At the r²SCAN level, CaC$_{2}$-I (I4/mmm) (uniaxial strain ∥ [110]: -1.5%) shows a total energy per atom referenced to zero strain of 1.384 meV atom⁻¹ and an applied uniaxial stress (σ > 0 for tension) of -1.770 GPa.
At the PBEsol+D3 level, CaSe$_{2}$ (I4/mmm) (uniaxial strain ∥ [001]: +3%) shows a total energy per atom referenced to zero strain of 3.218 meV atom⁻¹ and an applied uniaxial stress (σ > 0 for tension) of 1.362 GPa.
According to PBEsol, 4H-SiC (P63mc) (+0.5% uniaxial strain along [0001]) has a total energy per atom referenced to zero strain of 0.387 meV atom⁻¹ and an applied uniaxial stress (σ > 0 for tension) of 2.655 GPa.
At the GFN1-xTB (tight binding) level, zinc-blende GaAs (F-43m) (+1.2% biaxial strain in the (001) plane) shows a total energy per atom referenced to zero strain of 1.657 meV atom⁻¹ and a mean in-plane normal stress in the tension-positive convention of 0.937 GPa.